Calculations on Y2O2(CO3) in Cmcm with r2SCAN+D4 yield a ρ_calc of 4.65 g cm⁻³ and an energy relative to competing phases of 32 meV per atom.